Computed values

Within DD-r²SCANH with spin-orbit coupling, Ag$_{2}$BaSiS$_{4}$ [I222] is found to have a DD-r²SCANH direct–fundamental gap difference E$_{g}$,dir − E$_{g}$ of 0.27 eV.
NiTaGe [P$\bar{6}$2m] was studied in SevenNet-0 (machine-learned potential), where its bulk modulus equals 172 GPa.
RuHgKBr$_{6}$ [P312] was studied in hybrid DFT (HSE06), where its size of the largest magnetic moment inside any ruthenium atomic sphere equals 0.80 μB.
Within r²SCAN+rVV10, the (001) surface of Hg3SeS2 [Cmc21] (ending in half a plane of Hg over SeS2) is found to have an E$_{vac}$ − E$_{F}$ of 5.1 eV.